DFT results

| formula | symmetry | theory | remark | result |
|---|---|---|---|---|
| antifluorite magnesium germanide | - | optB88-vdW | - | unit cell volume (12 atoms) 260.6 Å³ |
| BaSrHf2O6 | #123 | PBEsol | - | unit cell volume 140.4 Å³; number of atoms in the cell 10 |
| barium telluride (BaTe) | #63 | PBE | - | unit cell volume (8 atoms) 329.8 Å³ |
| CaCuO2 | Cmmm | r2SCAN+U | - | unit cell volume (Z = 4) 188.0 Å³ |
| CuFeBr4 | #112 | r2SCAN+rVV10 | - | unit cell volume (12 atoms) 339.5 Å³; volume per atom 28.29 Å³ |
| Nb3Mn7FeIn | #156 | r²SCAN | - | unit cell volume (12 atoms) 173.2 Å³ |
| NaAgCuAuS2 | #12 | r²SCAN | - | unit cell volume 942.2 Å³; number of formula units Z 8 |
| osmium tetraboride (OsB4) | #142 | HSE06 | - | unit cell volume 313.6 Å³; number of formula units Z 8 |
| V6GeSn5 | P3m1 | r²SCAN | doubtful | unit cell volume 295.0 Å³; number of atoms in the cell 12 |
| Sn3Bi2 | #15 | r2SCAN+rVV10 | - | unit cell volume (Z = 8) 1446 Å³; volume per atom 36.16 Å³ |
| CsOs(PO4)2 | #147 | r²SCAN | - | unit cell volume 188.4 Å³; number of atoms in the cell 12 |
| PbZnSnS3 | #156 | vdW-DF2 | doubtful: it relaxed to a cell whose proportions differ from the given one's by over 8% | unit cell volume (Z = 1) 167.4 Å³; volume per atom 27.90 Å³ |